{"compound": "ordered CdSn0.5Ge0.5N2", "space_group": "I-4, No. 82", "system": "(112) surface plane", "method": "r²SCAN", "remark": "may be polar", "surface energy [J/m²]": 1.96}
{"compound": "ZrTaSi", "space_group": "I4/mmm, No. 139", "system": "(001) surface plane, 14.6 Å slab", "method": "r²SCAN", "surface energy [J/m²]": 1.86}